{"formula": "FeMnZr2", "sg": "Fm-3m", "xc": "r²SCAN", "energy above the convex hull [meV per atom]": 126, "cohesion energy [eV atom⁻¹]": 4.83, "electronic density of states at the Fermi level N(EF) [per eV per atom]": 1.08, "bare electronic specific heat coefficient γ [mJ/(mol K²)]": 10.24, "mass per unit volume [g/cc]": 6.79}
{"formula": "La12ZnAl3", "sg": "P4/mmm", "xc": "r²SCAN", "energy above the convex hull [meV per atom]": 53, "cohesion energy [eV atom⁻¹]": 3.90, "electronic density of states at the Fermi level N(EF) [per eV per atom]": 1.24, "bare electronic specific heat coefficient γ [mJ/(mol K²)]": 46.6, "mass per unit volume [g/cc]": 6.10}
{"formula": "PtAl4Si", "sg": "R-3m", "xc": "r²SCAN", "energy above the convex hull [meV per atom]": 12, "cohesion energy [eV atom⁻¹]": 4.61, "electronic density of states at the Fermi level N(EF) [per eV per atom]": 0.29, "bare electronic specific heat coefficient γ [mJ/(mol K²)]": 4.14, "mass per unit volume [g/cc]": 5.24, "spin-orbit-corrected formation energy per atom [eV atom⁻¹]": -0.490}
{"formula": "MoCs2I5Br", "sg": "I4mm", "xc": "r2SCAN+U+rVV10", "energy above the convex hull [meV per atom]": 51, "electronic density of states at the Fermi level N(EF) [per eV per atom]": 0.37, "bare electronic specific heat coefficient γ [mJ/(mol K²)]": 7.83, "mass per unit volume [g/cc]": 4.95, "spin-orbit-corrected formation energy per atom [eV atom⁻¹]": -1.068}
{"formula": "NiBa2O4", "sg": "I4/mmm", "xc": "r2SCAN+U", "isochoric heat capacity CV at T = 50 K [J/(mol K)]": 30.1, "isochoric heat capacity CV at T = 100 K [J/(mol K)]": 77.7, "isochoric heat capacity CV at T = 200 K [J/(mol K)]": 133.0, "isochoric heat capacity CV at T = 298 K [J/(mol K)]": 153.3, "isochoric heat capacity CV at T = 600 K [J/(mol K)]": 168.7, "isochoric heat capacity CV at T = 1000 K [J/(mol K)]": 172.2}
{"formula": "TiMnGaC", "sg": "P63mc", "case": "(10-10) surface, 5.1 Å film", "xc": "PBEsol+DMFT", "electronic heat capacity coefficient [mJ/(mol K²)]": 36.400}
{"formula": "YRu2GeSi", "sg": "I4mm", "xc": "PBEsol+DMFT", "electronic heat capacity coefficient [mJ/(mol K²)]": 5.925}
{"formula": "NiSr3", "sg": "Pnma", "xc": "r²SCAN", "energy above the convex hull [meV per atom]": 107, "cohesion energy [eV atom⁻¹]": 2.42, "electronic density of states at the Fermi level N(EF) [per eV per atom]": 0.62, "bare electronic specific heat coefficient γ [mJ/(mol K²)]": 5.80, "mass per unit volume [g/cc]": 3.49}
{"formula": "AlGaMo4C2", "sg": "P-6m2", "xc": "r2SCAN, quasi-harmonic to first order, at constant pressure, with the electrons' part, if any", "r2SCAN-calculated heat capacity Cp at 300 K [J/(mol K)]": 171.2}
{"formula": "InPdIrSc", "sg": "I-4m2", "xc": "PBEsol+DMFT", "electronic heat capacity coefficient [mJ/(mol K²)]": 3.992}
{"formula": "V3ScRb2F12", "sg": "R-3m", "xc": "r2SCAN+U", "energy above the convex hull [meV per atom]": 13, "electronic density of states at the Fermi level N(EF) [per eV per atom]": 0.12, "bare electronic specific heat coefficient γ [mJ/(mol K²)]": 5.0, "mass per unit volume [g/cc]": 3.38}
{"formula": "NiFeSb6", "sg": "C2/m", "xc": "r²SCAN", "energy above the convex hull [meV per atom]": 0.0, "cohesion energy [eV atom⁻¹]": 3.15, "electronic density of states at the Fermi level N(EF) [per eV per atom]": 0.003, "bare electronic specific heat coefficient γ [mJ/(mol K²)]": 0.064, "mass per unit volume [g/cc]": 7.45, "spin-orbit-corrected formation energy per atom [eV atom⁻¹]": -0.073, "lab value": "Fe0.5Ni0.5Sb3 (alloy, skutterudite, Im-3): density = 7.47 g/cm³ (298 K, X-ray density)"}
{"formula": "ZnNi2Fe", "sg": "P4/mmm", "xc": "r²SCAN", "energy above the convex hull [meV per atom]": 27, "cohesion energy [eV atom⁻¹]": 4.01, "electronic density of states at the Fermi level N(EF) [per eV per atom]": 0.50, "bare electronic specific heat coefficient γ [mJ/(mol K²)]": 4.68, "mass per unit volume [g/cc]": 8.67}
{"formula": "PtRuSc2", "sg": "P4/mmm", "xc": "r²SCAN", "energy above the convex hull [meV per atom]": 0.0, "cohesion energy [eV atom⁻¹]": 6.05, "electronic density of states at the Fermi level N(EF) [per eV per atom]": 0.27, "bare electronic specific heat coefficient γ [mJ/(mol K²)]": 2.60, "mass per unit volume [g/cc]": 9.50, "spin-orbit-corrected formation energy per atom [eV atom⁻¹]": -1.026}
{"formula": "Co3Rh4O12", "sg": "Im-3", "xc": "r2SCAN+U", "energy above the convex hull [meV per atom]": 123, "electronic density of states at the Fermi level N(EF) [per eV per atom]": 0.25, "bare electronic specific heat coefficient γ [mJ/(mol K²)]": 11.2, "mass per unit volume [g/cc]": 6.55}
{"formula": "RhPdCa2", "sg": "Fm-3m", "case": "on the lattice of Ca2PdAu", "xc": "PBEsol+DMFT", "electronic heat capacity coefficient [mJ/(mol K²)]": 3.904}